First-principles data

Formula & Symmetry & Method & Result \\
\hline
Ca$_{2}$MgNSb & P4/mmm, #123 & HSE06 with spin–orbit coupling & intrinsic S at T = 300 K (DOS scattering model) -45 uV/K; intrinsic S at T = 600 K (DOS scattering model) -44 uV/K; intrinsic S at T = 900 K (DOS scattering model) -41 uV/K \\
CF$_{11}$NS$_{3}$Sb$_{2}$ & P-1, #2 & r²SCAN+rVV10 & hull distance 83 meV per atom; cohesive energy E$_{c}$ 3.81 eV per atom; mass density 3.30 g/cc; energy of formation including the spin-orbit interaction -1.741 eV per atom \\